With r2SCAN, we obtain for V3Mo3B4 (space group No. 38) a free-carrier plasma frequency of 3.91 eV, a Fermi-surface rms average of vF of 3.57 ×10⁵ m/s, an interconnect figure of merit ρλ of 12.8 ×10⁻¹⁶ Ω m², a smallest principal plasma frequency of 3.38 eV, a largest principal plasma frequency of 4.17 eV and a product of resistivity and electron mean free path along the most favourable axis of 12.1 ×10⁻¹⁶ Ω m².

With r2SCAN, we obtain for AgAu4In (space group No. 12) a free-carrier plasma frequency of 7.87 eV, a Fermi-surface rms average of vF of 12.4 ×10⁵ m/s, an interconnect figure of merit ρλ of 10.1 ×10⁻¹⁶ Ω m², a smallest principal plasma frequency of 7.46 eV, a largest principal plasma frequency of 8.16 eV and a product of resistivity and electron mean free path along the most favourable axis of 9.69 ×10⁻¹⁶ Ω m².

With r2SCAN, we obtain for D022 NbPd3 a free-carrier plasma frequency of 4.53 eV, a Fermi-surface rms average of vF of 5.12 ×10⁵ m/s, an interconnect figure of merit ρλ of 13.4 ×10⁻¹⁶ Ω m², a smallest principal plasma frequency of 3.61 eV, a largest principal plasma frequency of 4.93 eV and a product of resistivity and electron mean free path along the most favourable axis of 11.5 ×10⁻¹⁶ Ω m².

With r2SCAN, we obtain for La2Ir3AuGa4 (space group No. 115) a free-carrier plasma frequency of 3.87 eV, a Fermi-surface rms average of vF of 4.07 ×10⁵ m/s, an interconnect figure of merit ρλ of 14.2 ×10⁻¹⁶ Ω m², a smallest principal plasma frequency of 2.55 eV, a largest principal plasma frequency of 4.39 eV and a product of resistivity and electron mean free path along the most favourable axis of 11.3 ×10⁻¹⁶ Ω m².

With r2SCAN, we obtain for HfCu2Al5 (space group No. 139) a free-carrier plasma frequency of 5.45 eV, a Fermi-surface rms average of vF of 8.04 ×10⁵ m/s, an interconnect figure of merit ρλ of 14.6 ×10⁻¹⁶ Ω m², a smallest principal plasma frequency of 3.90 eV, a largest principal plasma frequency of 6.08 eV and a product of resistivity and electron mean free path along the most favourable axis of 12.2 ×10⁻¹⁶ Ω m².

With r2SCAN, we obtain for PdCuZn2 (space group No. 225) a free-carrier plasma frequency of 9.13 eV, a Fermi-surface rms average of vF of 12.1 ×10⁵ m/s and an interconnect figure of merit ρλ of 7.15 ×10⁻¹⁶ Ω m².

Calculations on Ca6Zn16N (space group No. 229) with r2SCAN yield a free-carrier plasma frequency of 3.64 eV, a Fermi-surface rms average of vF of 3.84 ×10⁵ m/s and an interconnect figure of merit ρλ of 16.5 ×10⁻¹⁶ Ω m².

With r2SCAN, we obtain for YZrCu6 (space group Pmm2) a free-carrier plasma frequency of 3.77 eV, a Fermi-surface rms average of vF of 3.60 ×10⁵ m/s, an interconnect figure of merit ρλ of 14.1 ×10⁻¹⁶ Ω m², a smallest principal plasma frequency of 3.14 eV, a largest principal plasma frequency of 4.26 eV and a product of resistivity and electron mean free path along the most favourable axis of 11.4 ×10⁻¹⁶ Ω m².

With r2SCAN, we obtain for La2Pt4Ge3As (space group P-4m2) a free-carrier plasma frequency of 4.13 eV, a Fermi-surface rms average of vF of 4.57 ×10⁵ m/s, an interconnect figure of merit ρλ of 14.2 ×10⁻¹⁶ Ω m², a smallest principal plasma frequency of 2.43 eV, a largest principal plasma frequency of 4.76 eV and a product of resistivity and electron mean free path along the most favourable axis of 11.3 ×10⁻¹⁶ Ω m².

Calculations on MgCoP (space group Pnma) with r2SCAN yield a free-carrier plasma frequency of 3.41 eV, a Fermi-surface rms average of vF of 3.73 ×10⁵ m/s, an interconnect figure of merit ρλ of 16.8 ×10⁻¹⁶ Ω m², a smallest principal plasma frequency of 1.78 eV, a largest principal plasma frequency of 4.62 eV and a product of resistivity and electron mean free path along the most favourable axis of 9.07 ×10⁻¹⁶ Ω m².

Calculations on Y4GaSe3 (space group No. 65) with r2SCAN yield a free-carrier plasma frequency of 3.66 eV, a Fermi-surface rms average of vF of 5.98 ×10⁵ m/s, an interconnect figure of merit ρλ of 23.2 ×10⁻¹⁶ Ω m², a smallest principal plasma frequency of 3.47 eV, a largest principal plasma frequency of 3.84 eV and a product of resistivity and electron mean free path along the most favourable axis of 21.3 ×10⁻¹⁶ Ω m².

Calculations on RhPdCuSb (space group F-43m) with r2SCAN yield a free-carrier plasma frequency of 6.41 eV, a Fermi-surface rms average of vF of 6.60 ×10⁵ m/s and an interconnect figure of merit ρλ of 8.11 ×10⁻¹⁶ Ω m².

Calculations on CaNiCuGa2 (space group No. 119) with r2SCAN yield a free-carrier plasma frequency of 5.89 eV, a Fermi-surface rms average of vF of 6.69 ×10⁵ m/s, an interconnect figure of merit ρλ of 10.0 ×10⁻¹⁶ Ω m², a smallest principal plasma frequency of 5.48 eV, a largest principal plasma frequency of 6.08 eV and a product of resistivity and electron mean free path along the most favourable axis of 9.11 ×10⁻¹⁶ Ω m².

With r2SCAN, we obtain for HfAuZn2 (space group No. 63) a free-carrier plasma frequency of 4.12 eV, a Fermi-surface rms average of vF of 5.36 ×10⁵ m/s, an interconnect figure of merit ρλ of 17.0 ×10⁻¹⁶ Ω m², a smallest principal plasma frequency of 3.24 eV, a largest principal plasma frequency of 4.95 eV and a product of resistivity and electron mean free path along the most favourable axis of 12.2 ×10⁻¹⁶ Ω m².

Calculations on Sr3Cu4Zn4 (space group No. 12) with r2SCAN yield a free-carrier plasma frequency of 4.62 eV, a Fermi-surface rms average of vF of 5.91 ×10⁵ m/s, an interconnect figure of merit ρλ of 14.6 ×10⁻¹⁶ Ω m², a smallest principal plasma frequency of 4.10 eV, a largest principal plasma frequency of 4.95 eV and a product of resistivity and electron mean free path along the most favourable axis of 12.4 ×10⁻¹⁶ Ω m².

With r2SCAN, we obtain for ThAsSe (space group P4/nmm) a free-carrier plasma frequency of 4.84 eV, a Fermi-surface rms average of vF of 8.34 ×10⁵ m/s, an interconnect figure of merit ρλ of 19.6 ×10⁻¹⁶ Ω m², a smallest principal plasma frequency of 1.15 eV, a largest principal plasma frequency of 5.87 eV and a product of resistivity and electron mean free path along the most favourable axis of 13.7 ×10⁻¹⁶ Ω m².